First-principles data

* Zn2Sn2SeTe3 in P3m1: DFT-PBEsol unit cell volume 266.3 Å³, number of formula units Z 1
* ThP2 in P4/nmm: BLYP volume of the conventional unit cell (Z = 2) 140.5 Å³, volume per atom 23.41 Å³
* Bi4Ca10O3 in I4/mmm: r2SCAN+rVV10 unit cell volume 819.4 Å³, number of atoms in the cell 34
* InY2CaS in P4/mmm: DFT-HSE06 volume of the conventional unit cell (Z = 1) 140.2 Å³, volume per atom 28.04 Å³
* SnTi in P63/mmc: DFT-HSE06 unit cell volume (4 atoms) 87.99 Å³
* B1 LaS: SevenNet-0 (machine-learned potential) cell volume 203.0 Å³, number of formula units Z 4
* Ni2Co2MgY in Imm2: DFT-r2SCAN unit cell volume 171.8 Å³, number of atoms in the cell 12
* delafossite CuYO2 in R-3m: WC cell volume V (hexagonal axes, Z = 3) 181.3 Å³, volume per atom 15.10 Å³